Simulation summary

r2SCAN meta-GGA run on La3Mg3PdAu2 (P-62m) finished: elastic modulus c11 = 79.6 GPa, elastic modulus c12 = 44.8 GPa, elastic modulus c13 = 57.6 GPa, elastic modulus c33 = 83.5 GPa, elastic modulus c44 = 28.3 GPa
r2SCAN meta-GGA run on monoclinic CuZnGa₂ (P2₁/m) finished: elastic modulus c44 = 14.6 GPa, elastic modulus c55 = 3.1 GPa, elastic modulus c66 = 60.5 GPa, elastic modulus c15 = -4.4 GPa, elastic modulus c25 = -5.3 GPa, elastic modulus c35 = 11.7 GPa
r²SCAN+rVV10 run on AlSb2Se2Cl4 (P-1) finished: elastic modulus c11 = 22.5 GPa, elastic modulus c12 = 8.8 GPa, elastic modulus c13 = 6.5 GPa, elastic modulus c22 = 24.9 GPa, elastic modulus c23 = 12.0 GPa, elastic modulus c33 = 27.7 GPa
r2SCAN meta-GGA run on SrZrTeO6 (P312) finished: elastic modulus c11 = 219 GPa, elastic modulus c12 = 113 GPa, elastic modulus c13 = 51.9 GPa, elastic modulus c33 = 94.7 GPa, elastic modulus c44 = 38.9 GPa, elastic modulus c15 = -13.3 GPa